Calculated properties

Task: estimate the hybrid DFT (HSE06) result for lithium calcium iodide (Li₂CaI₄) (space group Pmn2₁).
Answer: calculated least direct gap 4.32 eV